Calculated properties

At the PBEsol level, hexagonal Ba-Ni-Cu compound BaNi2Cu3 (P6/mmm, hexagonal) shows a cell volume V of 90.91 Å³ and a number of atoms in the cell of 6.
According to PET-OMAD-S (machine-learned potential), tetragonal MgCd4Te5 (magnesium cadmium telluride) (I-4m2, tetragonal) has a cell volume V (20 atoms) of 681.5 Å³ and a volume per atom of 34.07 Å³.
According to PET-OMat-S+D3(BJ) (machine-learned potential), monoclinic AgAlSeTe (C2, monoclinic) has a cell volume V of 433.0 Å³ and a number of atoms in the cell of 16.
According to rigid-ion Morse (force field), ilmenite-type MnSnO3 has a cell volume V (hexagonal axes, 30 atoms) of 364.8 Å³.
At the HSE03+SOC level, HfV2Al4 (I4/mmm) shows a cell volume V (14 atoms) of 217.1 Å³.
According to MACE-MPA-0 (machine-learned potential), tetragonal CaZn4O5 (calcium zinc oxide) (I4/mmm, tetragonal) has a cell volume V (20 atoms) of 221.8 Å³.
According to PET-OMat-S (machine-learned potential), trigonal CsScMnCl6 (cesium scandium manganese chloride) (P312, trigonal) has a cell volume V of 297.3 Å³ and a number of formula units Z of 1.
According to r2SCAN+rVV10, orthorhombic Pb15TiO17 (lead titanium oxide) (Pmm2, orthorhombic) has a cell volume V of 615.4 Å³ and a number of formula units Z of 1.
According to TM, tetragonal TiNb2CN2 (I4mm, tetragonal) has a cell volume V of 126.0 Å³, a number of formula units Z of 2 and a volume per atom of 10.50 Å³.
According to MACE-MPA-0 (machine-learned potential), In3PAsSb (Cm) has a cell volume V (Z = 2) of 364.7 Å³ and a volume per atom of 30.39 Å³.
According to PBEsol, orthorhombic Ni-Cu-In-Au compound Ni6CuIn2Au3 (Pmm2, orthorhombic) has a cell volume V of 184.5 Å³, a number of atoms in the cell of 12 and a volume per atom of 15.38 Å³.
At the HSE06+D3 level, orthorhombic SrO4Br2 (Ccce, orthorhombic) shows a cell volume V (Z = 4) of 501.3 Å³.
At the r2SCAN+U level, cubic NaLi3Ni4F12 (sodium lithium nickel fluoride) (Im-3, cubic) shows a cell volume V of 420.0 Å³ and a number of formula units Z of 2.
At the PBEsol level, YTh3N5 (Cmcm) shows a cell volume V of 583.2 Å³ and a number of atoms in the cell of 36.
At the rVV10 level, rhombohedral Sn2Se3 (tin selenide) (R-3m, rhombohedral) shows a cell volume V (hexagonal axes, 15 atoms) of 407.2 Å³.
At the PET-OMat-S (machine-learned potential) level, monoclinic V-Mo-Co compound VMoCo4 (C2/m, monoclinic) shows a cell volume V (Z = 2) of 140.8 Å³.
According to r2SCAN, orthorhombic Lu2Ir3Si5 (lutetium iridium silicide) (Ibam, orthorhombic) has a cell volume V (Z = 4) of 645.2 Å³.
According to HSE06, cubic Y-Pd-Ag compound YPd4Ag (F-43m, cubic) has a cell volume V (24 atoms) of 421.6 Å³.
At the r2SCAN+rVV10 level, tetragonal Sr-Bi compound Sr2Bi (I4/mmm, tetragonal) shows a cell volume V of 464.8 Å³ and a number of formula units Z of 4.
According to PET-OMAD-S (machine-learned potential), tetragonal Ca3NiReSe7 (calcium nickel rhenium selenide) (I4mm, tetragonal) has a cell volume V (24 atoms) of 542.5 Å³.
According to PET-OMAD-S (machine-learned potential), orthorhombic GaAl2NAs2 (Imm2, orthorhombic) has a cell volume V of 217.2 Å³, a number of atoms in the cell of 12 and a volume per atom of 18.10 Å³.
According to r2SCAN, tetragonal Ba2NbVO6 (barium niobium vanadium oxide) (I4/mmm, tetragonal) has a cell volume V of 264.4 Å³ and a number of atoms in the cell of 20.
According to LDA, stannite-type Cu2CdGeTe4 has a cell volume V of 436.4 Å³ and a number of atoms in the cell of 16.
According to r2SCAN, orthorhombic HfSb (hafnium antimonide) (Cmcm, orthorhombic) has a cell volume V of 548.9 Å³ and a number of formula units Z of 12.
At the vdW-DF-cx level, hexagonal BSe (P63/mmc, hexagonal) shows a cell volume V (8 atoms) of 129.1 Å³.
According to HSE06, monoclinic Ba4N2BrI (C2/m, monoclinic) has a cell volume V (16 atoms) of 486.8 Å³ and a volume per atom of 30.42 Å³.
According to r2SCAN, monoclinic CdSnS2 (cadmium tin sulfide) (C2/m, monoclinic) has a cell volume V of 359.1 Å³, a number of formula units Z of 4 and a volume per atom of 22.45 Å³.
At the r2SCAN level, La2MgSi2Te2 (P3m1) shows a cell volume V (7 atoms) of 199.7 Å³.
At the MACE-MPA-0 (machine-learned potential) level, rhombohedral CdZn4S3Te2 (R3m, rhombohedral) shows a cell volume V (hexagonal axes) of 752.7 Å³ and a number of atoms in the cell of 30.
At the r2SCAN level, orthorhombic Hf-Mo-Tc compound HfMoTc (Cmcm, orthorhombic) shows a cell volume V (12 atoms) of 200.4 Å³.
According to PBE, Heusler Rh2MnSi has a cell volume V (16 atoms) of 216.1 Å³.
At the PBE level, tetragonal Cd2TeS (P-4m2, tetragonal) shows a cell volume V of 123.6 Å³ and a number of atoms in the cell of 4.